At the r²SCAN+rVV10 level, NaLiCeSe₃ (space group P2₁/m, no. 11) shows a Ce 5d electron count per atom (filled states) of 2.2, a Ce 4f electron count per atom (filled states) of 1.0, a Ce 4f-band center vs. VBM (occupied states) of -0.69 eV, a Se 4p electron count per atom (filled states) of 4.7 and a Se 4p-band center vs. VBM (occupied states) of -1.39 eV.
At the DFT (r2SCAN) level, Ba₃Mg₂In₇ (space group R-3m, no. 166) (remark: metallic, and in good metals electrons carry most of the heat) shows a bulk modulus divided by modulus of rigidity of 1.54, a P-wave velocity V_P of 3.47 km s⁻¹, a sound velocity v_T (shear mode) of 2.04 km s⁻¹, a mean sound speed of 2.27 km s⁻¹, a Debye temperature of 218 K and a lower limit of lattice thermal conductivity of 0.44 W/m-K.
According to hybrid DFT (HSE06), In₅N₄As (space group Imm2, no. 44) has a cell volume per atom of 17.5 Å³/atom.
According to DFT (r2SCAN), TaNb₂Al₂ (space group P4/mbm, no. 127) has a Bader partial charge averaged over Ta sites of 0.13 e and a Bader partial charge averaged over Nb sites of 0.23 e.
At the DFT (r2SCAN) level, SrGeOS₂ (space group P2₁2₁2₁, no. 19) (evaluated at temperature T = 300 K) shows a median phonon mean free path for heat conduction of 14 nm, a median phonon group velocity (heat-carrying modes) of 2.1 km s⁻¹ and a median τ of heat-carrying phonons of 7.5 ps.
At the DFT (r2SCAN) level, Zr₂Mo₃Ir (space group P6₃/mmc, no. 194) shows a Bader partial charge averaged over Zr sites of 1.53 e, a Bader partial charge averaged over Mo sites of -0.35 e and a Bader partial charge averaged over Ir sites of -1.99 e.
According to r²SCAN+rVV10, LaTaO₄ (100) covered by Pt (110) has a smallest cross-interface atomic separation of 2.07 Å and an interface dipole (ID) of 1.95 eV.
According to r²SCAN+rVV10, HAs2PO6 (space group P21/c) has a P 3p electron count per atom (filled states) of 1.1, a P 3p-band center vs. VBM (occupied states) of -5.64 eV, an O 2p electron count per atom (filled states) of 5.0 and an O 2p-band center vs. VBM (occupied states) of -3.35 eV.
According to r²SCAN+rVV10, Sn₃Bi (space group Immm, no. 71) has an interband contribution to ε_2 at 3 eV of 6.1 and an interband contribution to ε_2 at 5 eV of 3.8.
At the r²SCAN+rVV10 level, the (100) surface plane of SnSeS (space group P2₁/c, no. 14) shows a surface ionisation energy of 6.34 eV.
According to PBEsol on HSE06 bands + SOC, electrons in cristobalite-like GeSe2 (space group I-42d) has a m*_cond ∥ a at T = 300 K of 0.76 m_0 and a conductivity effective mass along the c axis at 300 K of 0.58 m_0.
At the MACE-MPA-0 (machine-learned potential) level, CaZn2Al2 (space group P4/mmm) shows a minimum optical phonon frequency ω_min at the Γ point (imaginary modes negative) of 106.8 cm^-1.